Task: estimate the r²SCAN result for Fe3CoCuAl5 (Pm).
Answer: volume of the unit cell 122.9 Å³ and number of formula units Z 1

Q: What does SevenNet-0 (machine-learned potential) give for W2Co3Cu2Ni (C2)?
A: The volume of the unit cell is 197.3 Å³, the number of atoms in the cell is 16 and the volume per atom is 12.33 Å³.

Q: What does SevenNet-l3i5 (machine-learned potential) give for TaNb2C3 (I4/mmm)?
A: The volume of the unit cell is 136.5 Å³ and the number of formula units Z is 2.

Task: estimate the GGA-PBEsol result for Ba2AuN (R-3m).
Answer: volume of the unit cell (hexagonal axes) 321.9 Å³ and number of atoms in the cell 12

Task: estimate the r²SCAN result for Cu3As (I4/mmm).
Answer: volume of the unit cell (8 atoms) 102.6 Å³

Task: estimate the r2SCAN+rVV10 result for C5H6AgClN2O4 (P-1).
Answer: volume of the unit cell 405.8 Å³ and number of atoms in the cell 38

Task: estimate the GGA-PBE result for Ti2NiCu (P2_1/m).
Answer: volume of the unit cell (Z = 2) 111.8 Å³ and volume per atom 13.97 Å³

Task: estimate the r²SCAN result for La4Zn8In3Ga (Fmm2).
Answer: volume of the unit cell (64 atoms) 1398 Å³ and volume per atom 21.85 Å³

Task: estimate the HSEsol result for Tl2HgSiSe4 (I-42m).
Answer: volume of the unit cell (16 atoms) 421.3 Å³

Task: estimate the MACE-MPA-0 (machine-learned potential) result for NiCu2Al (P3m1).
Answer: volume of the unit cell 49.33 Å³ and number of formula units Z 1

Task: estimate the r²SCAN result for NiPd6Au5 (Immm).
Answer: volume of the unit cell (24 atoms) 377.5 Å³

Q: What does r2SCAN+D3(BJ) give for PdNb2S4Se2 (C2/m)?
A: The volume of the unit cell (Z = 2) is 362.2 Å³.

Task: estimate the GGA-PBEsol result for ZnSn3Te4 (Pm-3m).
Answer: volume of the unit cell (8 atoms) 232.5 Å³

Q: What does vdW-DF-cx give for NiCu5 (P-6m2)?
A: The volume of the unit cell is 67.66 Å³, the number of atoms in the cell is 6 and the volume per atom is 11.28 Å³.

Task: estimate the r²SCAN result for BaCa2Bi2O7 (I4/mmm).
Answer: volume of the unit cell (Z = 2) 383.0 Å³ and volume per atom 15.96 Å³

Task: estimate the WC result for Zn3MoN4 (P2_1).
Answer: volume of the unit cell 197.8 Å³ and number of formula units Z 2

Q: What does r²SCAN give for SrSc4Au4 (P4/nmm)?
A: The volume of the unit cell is 403.7 Å³ and the number of formula units Z is 2.

Q: What does r²SCAN give for Mg4As2Te (R-3m)?
A: The volume of the unit cell (hexagonal axes, Z = 3) is 573.1 Å³.

Task: estimate the r2SCAN+rVV10 result for BiSI (P3m1).
Answer: volume of the unit cell (Z = 1) 98.04 Å³ and volume per atom 32.68 Å³

Task: estimate the MACE-MPA-0 (machine-learned potential) result for ZrNiSi2 (Pmn2_1).
Answer: volume of the unit cell (8 atoms) 114.3 Å³

Task: estimate the r²SCAN result for BaLa10Ru7Rh3Si8O (Amm2).
Answer: volume of the unit cell (Z = 2) 1389 Å³

Q: What does r²SCAN give for Cs2Rb2PtO4 (C2/m)?
A: The volume of the unit cell (18 atoms) is 408.8 Å³.

Task: estimate the r2SCAN+rVV10 result for Ag2BeCl4 (Fd-3m).
Answer: volume of the unit cell 1141 Å³ and number of formula units Z 8

Q: What does r2SCAN+rVV10 give for KV3O8 (P21/m)?
A: The volume of the unit cell (Z = 2) is 307.0 Å³ and the volume per atom is 12.79 Å³.

Q: What does r2SCAN+rVV10 give for Sc2OCl (P3m1)?
A: The volume of the unit cell is 130.6 Å³ and the number of atoms in the cell is 8.

Task: estimate the r²SCAN result for Mg2SnSiAs4 (I-4).
Answer: volume of the unit cell 407.6 Å³ and number of formula units Z 2

Q: What does PET-OMAD-S (machine-learned potential) give for TaNb (Cmmm)?
A: The volume of the unit cell is 70.47 Å³ and the number of formula units Z is 2.

Q: What does r²SCAN give for Co5Se4 (P4mm)?
A: The volume of the unit cell is 160.5 Å³ and the number of formula units Z is 1.

Q: What does GGA-PBEsol give for B2 BeNi?
A: The volume of the unit cell (2 atoms) is 17.25 Å³ and the volume per atom is 8.624 Å³.

Task: estimate the r2SCAN+rVV10 result for CrP (Cmcm).
Answer: volume of the unit cell (8 atoms) 92.52 Å³

Task: estimate the GGA-PBEsol result for Sm3CSb (Pm-3m).
Answer: volume of the unit cell (Z = 1) 120.2 Å³ and volume per atom 24.03 Å³

Q: What does PET-MAD-S 1.6 (machine-learned potential) give for FrInS2 (C2/c)?
A: The volume of the unit cell is 580.1 Å³, the number of atoms in the cell is 16 and the volume per atom is 36.25 Å³.